Calculated properties

compound & symmetry & system & method & remark & result \\
\hline
orthorhombic MgGeN2 & Pna21 & Fe on Mg's site, in the growth that favours it most & r2SCAN with HSE06 band edges & - & formation energy (charge +3, Fermi level at VBM) 0.25 eV; formation energy (charge +2, Fermi level at VBM) -0.30 eV; formation energy (charge +1, Fermi level at VBM) -0.33 eV; formation energy (charge 0, Fermi level at VBM) 1.93 eV; formation energy (charge -1, Fermi level at VBM) 6.38 eV \\
Ba$_3$MgSb$_2$O$_9$ & #194 & samarium replacing barium, site 2b at 0 0 0.25, in the growth that favours it most & r2SCAN with HSE06 band edges & - & formation energy (charge +1, Fermi level at VBM) -1.42 eV; formation energy (charge -1, Fermi level at VBM) 7.12 eV \\
Sr$_2$Zr$_3$O$_8$ & #12 & fluorine replacing oxygen, site 8j at 0.1 0.22 0.89, in the growth that favours it most & r2SCAN with HSE06 band edges & further charges may be stable & formation energy (charge +1, Fermi level at VBM) -3.95 eV; formation energy (charge 0, Fermi level at VBM) 0.83 eV \\
BaYCuSe$_3$ & #63 & fluorine replacing selenium, site 8f at 0 0.36 0.56, in the growth that favours it most & r2SCAN+rVV10 with HSE06 band edges & - & formation energy (charge +1, Fermi level at VBM) 0.67 eV; formation energy (charge 0, Fermi level at VBM) 2.41 eV; formation energy (charge -1, Fermi level at VBM) 4.60 eV \\
Sr$_3$Al$_2$P$_4$ & #15 & sulfur replacing phosphorus, site 8f at 0.16 0.08 0.58, in the growth that favours it most & r2SCAN with HSE06 band edges & - & formation energy (charge +1, Fermi level at VBM) -0.36 eV; formation energy (charge 0, Fermi level at VBM) 1.57 eV \\
chalcopyrite zinc tin diphosphide & #122 & carbon replacing phosphorus, in the growth that favours it most & r2SCAN with HSE06 band edges & - & formation energy (charge 0, Fermi level at VBM) 3.06 eV; formation energy (charge -1, Fermi level at VBM) 3.10 eV \\
Zn$_2$Sn$_2$AsP$_3$ & #5 & oxygen replacing phosphorus, site 2b at 0 0.78 0.5, in the growth that favours it most & r2SCAN with HSE06 band edges & further charges may be stable & formation energy (charge +1, Fermi level at VBM) 1.35 eV; formation energy (charge 0, Fermi level at VBM) 2.09 eV; formation energy (charge -1, Fermi level at VBM) 2.78 eV; formation energy (charge -2, Fermi level at VBM) 4.57 eV; formation energy (charge -3, Fermi level at VBM) 6.45 eV \\
hexagonal antiperovskite Ba$_3$SbN & - & barium vacancy, in the growth that favours it most & r2SCAN+rVV10 with HSE06 band edges & - & formation energy (charge +1, Fermi level at VBM) 1.60 eV; formation energy (charge -2, Fermi level at VBM) 2.71 eV \\
Zn$_3$P$_2$S$_8$ & #118 & sulfur vacancy, site 8i at 0.03 0.24 0.37, in the growth that favours it most & r2SCAN with HSE06 band edges & further charges may be stable & formation energy (charge +2, Fermi level at VBM) 0.28 eV; formation energy (charge +1, Fermi level at VBM) 0.66 eV; formation energy (charge 0, Fermi level at VBM) 1.35 eV \\
K$_2$ThSeS$_2$ & #12 & praseodymium replacing thorium, in the growth that favours it most & r2SCAN+rVV10 with HSE06 band edges & - & formation energy (charge +1, Fermi level at VBM) 0.65 eV; formation energy (charge 0, Fermi level at VBM) 0.99 eV; formation energy (charge -1, Fermi level at VBM) 1.90 eV \\
Cu$_2$MgO$_4$ & #88 & nitrogen replacing oxygen, in equilibrium with the phases into which the crystal would decompose & r2SCAN with HSE06 band edges & - & formation energy (charge +1, Fermi level at VBM) 3.31 eV; formation energy (charge 0, Fermi level at VBM) 5.08 eV; formation energy (charge -1, Fermi level at VBM) 7.25 eV \\
Mg$_2$SnGeN$_4$ & #31 & nickel replacing tin, in equilibrium with the phases into which the crystal would decompose & r2SCAN with HSE06 band edges & - & formation energy (charge +2, Fermi level at VBM) 2.58 eV; formation energy (charge +1, Fermi level at VBM) 2.90 eV; formation energy (charge 0, Fermi level at VBM) 3.55 eV; formation energy (charge -1, Fermi level at VBM) 5.00 eV; formation energy (charge -2, Fermi level at VBM) 8.02 eV \\